LiPmSmZn (No. 99) was studied in r2SCAN meta-GGA, where its D(E<sub>F</sub>) equals 0.80 per eV per atom, its bare electronic specific heat coefficient γ equals 7.52 mJ/(mol K²), its mass per unit volume equals 5.92 g/cm^3 and its μ<sub>net</sub> without 4f moments equals 0.34 μB per formula unit.
Within r2SCAN+U+rVV10, BaAgCuBr<sub>5</sub> (No. 15) is found to have a hull distance of 60 meV atom⁻¹, a D(E<sub>F</sub>) of 0.36 per eV per atom, a bare electronic specific heat coefficient γ of 6.72 mJ/(mol K²) and a mass per unit volume of 4.92 g/cm^3.
Y<sub>2</sub>GaGe<sub>2</sub> (No. 127) was studied in r2SCAN meta-GGA, where its hull distance equals 50 meV atom⁻¹, its cohesive energy (E<sub>coh</sub>) equals 4.56 eV per atom, its D(E<sub>F</sub>) equals 0.41 per eV per atom, its bare electronic specific heat coefficient γ equals 4.85 mJ/(mol K²) and its mass per unit volume equals 6.01 g/cm^3.
Within a learned potential, harmonic, at constant volume, without any electrons' part, on a structure that the potential relaxed and DFT didn't, MoSi<sub>7</sub>Se<sub>8</sub>S<sub>7</sub>F (No. 1) is found to have a harmonic phonon heat capacity at 298 K calculated with a machine-learned potential of 506 J/(mol K).
Within r2SCAN meta-GGA, BaPd (Cmcm) is found to have an isochoric heat capacity C<sub>V</sub> at T = 50 K of 34.6 J/(mol K), an isochoric heat capacity C<sub>V</sub> at T = 100 K of 45.2 J/(mol K), an isochoric heat capacity C<sub>V</sub> at T = 200 K of 48.6 J/(mol K), an isochoric heat capacity C<sub>V</sub> at T = 298 K of 49.4 J/(mol K), an isochoric heat capacity C<sub>V</sub> at T = 600 K of 49.8 J/(mol K) and an isochoric heat capacity C<sub>V</sub> at T = 1000 K of 49.8 J/(mol K).
Ru<sub>3</sub>Te<sub>2</sub> (No. 155) was studied in PBEsol+DMFT, where its γ equals 26.375 mJ/(mol K²).
V<sub>4</sub>SiTe<sub>4</sub>S<sub>4</sub> (No. 216) was studied in r2SCAN meta-GGA, where its isochoric heat capacity C<sub>V</sub> at T = 50 K equals 83 J/(mol K), its isochoric heat capacity C<sub>V</sub> at T = 100 K equals 177 J/(mol K), its isochoric heat capacity C<sub>V</sub> at T = 200 K equals 264 J/(mol K), its isochoric heat capacity C<sub>V</sub> at T = 298 K equals 294 J/(mol K), its isochoric heat capacity C<sub>V</sub> at T = 600 K equals 316 J/(mol K) and its isochoric heat capacity C<sub>V</sub> at T = 1000 K equals 321 J/(mol K).
Within a learned potential, harmonic, at constant volume, without any electrons' part, on a structure that the potential relaxed and DFT didn't, LiMgBi (F-43m) is found to have a harmonic phonon heat capacity at 298 K calculated with a machine-learned potential of 69.3 J/(mol K).
Ca<sub>2</sub>Pt<sub>2</sub>ZnSn<sub>3</sub> (No. 8) was studied in r2SCAN meta-GGA, where its hull distance equals 12 meV atom⁻¹, its cohesive energy (E<sub>coh</sub>) equals 4.12 eV per atom, its D(E<sub>F</sub>) equals 0.30 per eV per atom, its bare electronic specific heat coefficient γ equals 5.60 mJ/(mol K²), its mass per unit volume equals 8.51 g/cm^3 and its formation enthalpy with spin-orbit coupling equals -0.755 eV per atom.
Within r2SCAN, harmonic, L12 trinickel silicide (Ni3Si) (element: Ni) is found to have an edge wavenumber ratio ν<sub>high</sub>/ν<sub>low</sub> for the first gap in the r2SCAN lattice vibration spectrum (1 in the absence of a gap) of 1, a zero-point energy E<sub>ZP</sub> from r2SCAN phonons of 43.4 meV atom⁻¹, a S<sub>vib</sub>(298 K, r2SCAN) of 100.0 J/(mol K), an average vibrational frequency of Ni (r2SCAN) of 219 cm^-1, a r²SCAN average force constant of nickel of 185 N/m and a one-dimensional root-mean-square displacement of nickel at 0 K from r2SCAN of 0.0392 Å.
Rh4Pt3Zn (C2/m) was studied in r2SCAN meta-GGA, where its hull distance equals 59 meV atom⁻¹, its cohesive energy (E<sub>coh</sub>) equals 5.16 eV per atom, its D(E<sub>F</sub>) equals 1.28 per eV per atom, its bare electronic specific heat coefficient γ equals 24.08 mJ/(mol K²), its mass per unit volume equals 15.46 g/cm^3 and its formation enthalpy with spin-orbit coupling equals -0.131 eV per atom.
Co5Cr3O16 (Cm) was studied in r2SCAN+U, where its hull distance equals 218 meV atom⁻¹, its D(E<sub>F</sub>) equals 0.14 per eV per atom, its bare electronic specific heat coefficient γ equals 8.2 mJ/(mol K²) and its mass per unit volume equals 5.03 g/cm^3.